Simulation summary

tetragonal AgTeSe2 (I4mm, #107) by r2SCAN → colour CIELAB (L*) 88, colour CIELAB (a*) 1, colour CIELAB (b*) -2, colour CIELAB (C*) 2
BaSrSi (Pnma), at 600 K by r2SCAN → cubic forces at classical thermal displacements percent of harmonic 28, four phonon percent of heat carrying phonons scattering 22, tunnelling percent of conductivity 21
R-3m Bi(0001) on R-3m RbHoS2(10-14) by r²SCAN+rVV10 (remark: this method failed a lab check: work of separation) → work of separation 0.31 J/m²
cubic Zr3Hg (Pm-3n, #223) by r2SCAN → absorption of a small sphere in water (400 to 700 nm) 16 μm²/μm³, absorption of a small sphere in water (700 to 1350 nm) 3.1 μm²/μm³
Ba2Sn3O8 (C2/m), O vacancy, site 8j at 0.09 0.22 0.89 by r²SCAN with HSE06 band edges (remark: further charges may be stable) → emission width at 300 K (hole capture at charge 0) 0.66 eV
Mn2Co2Ni5 (C2/m) by MACE-MPA-0 (machine-learned potential) → formation energy 0.0 eV per atom
tetragonal Ba3PtO4 (I4/mmm, #139) by GW (G₀W₀@r²SCAN) → computed band gap 3.2 eV
Ba2AsP (Cm) by r²SCAN+rVV10 → rms displacement along one axis at 298 K (Ba) 0.112 Å, rms displacement along one axis at 298 K (As) 0.112 Å, rms displacement along one axis at 298 K (P) 0.116 Å
tetragonal Zr2Ni2AlBi (I-42d, #122) by HSE06 + SOC → undoped conductivity over relaxation time (600 K) 0.019 ×10¹⁸ per Ω m s, undoped conductivity over relaxation time (900 K) 0.32 ×10¹⁸ per Ω m s
orthorhombic CsYBeSe3 (Cmcm, #63) by r²SCAN+rVV10 → volume 29 Å³ per atom
LaWO4Cl (Pnma) by HSE06 → computed least direct gap 4.73 eV, computed band gap with spin-orbit coupling 4.70 eV, computed least direct gap with spin-orbit coupling 4.70 eV
tetragonal Eu4Bi2O (I4/mmm, #139) by r²SCAN+rVV10 → shear modulus 29.5 GPa, Young's modulus 73.5 GPa, Poisson ratio 0.24, density 8.54 g/cm³, hydrostatic bulk modulus 47.7 GPa, universal anisotropy index 0.32
spinel MgSc2Te4, calculated at 600 K by r²SCAN+rVV10 → median free path (heat carriers) 48 nm, median speed (heat carriers) 1.7 km/s, median lifetime (heat carriers) 18 ps
Heusler ErPd2Sn by r2SCAN → interband ε2 (0.5 eV) 39, interband ε2 (0.75 eV) 36, interband ε2 (1 eV) 22, interband ε2 (1.25 eV) 16, interband ε2 (1.5 eV) 30, interband ε2 (2 eV) 13
amorphous In52Zn48 oxide by r²SCAN+rVV10 (remark: a learned potential made the glass) → density 6.387 g/cm³, Young's modulus 100.629 GPa, mean coordination of the cations 4.955, mean bond length 2.091 Å, formation energy -1.672 eV/atom
hexagonal Y3NiAl3Ge2(10-10) surface (P-62m, #189), Y-terminated, with Ge beneath by r2SCAN → surface energy 1.1 J/m²
PdCu–β-Ga2O3 (100) interface by r2SCAN → interface energy 1.92 J/m²
orthorhombic RbNaPdSb2 (Cmcm, #63) by r²SCAN+rVV10 → field gradient Vzz (Sb) 27.9 ×10²¹ V/m², field gradient's asymmetry (Sb) 0.07, quadrupole coupling size (Sb) 366 MHz, highest NQR line (Sb) 110 MHz
monoclinic TaW2 (P21/m, #11) by HSE06 → density of states within about 0.4 eV of the Fermi level 0.406 states/eV per atom
tetragonal BiSc2O2 (I4/mmm, #139) by r2SCAN → states at the Fermi level per eV per atom of its element (Bi 6s) 0.017, states at the Fermi level per eV per atom of its element (Bi 6p) 0.34, states at the Fermi level per eV per atom of its element (Sc 3d) 0.071, states at the Fermi level per eV per atom of its element (O 2p) 0.009
tetragonal Ca5MgZn (P4/mmm, #123) by r2SCAN → interband ε2 (3 eV) 3.0, interband ε2 (5 eV) 3.2
Ruddlesden-Popper Ba4Zr3S10 (I4/mmm, #139) by r²SCAN+rVV10 → formation energy -2.2 eV per atom
tetragonal SrMg2RhZn (P4/mmm, #123) by r2SCAN → mean Bader basin volume (Sr) 22.8 Å³, mean Bader basin volume (Mg) 11.5 Å³, mean Bader basin volume (Rh) 49.6 Å³, mean Bader basin volume (Zn) 25.6 Å³
CrZrVO6 (P42nm) by r²SCAN+U → electrons per atom (filled shells, Cr 3d) 4.0, band centre from the valence band top (filled shells, Cr 3d) -2.43 eV, electrons per atom (filled shells, Zr 4d) 1.7, band centre from the valence band top (filled shells, Zr 4d) -4.18 eV, electrons per atom (filled shells, V 3d) 2.8, band centre from the valence band top (filled shells, V 3d) -4.48 eV